First-principles data

## CaRbAs [Pnma]
r2SCAN+rVV10 results
unit-cell volume (12 atoms): 376.9 Å³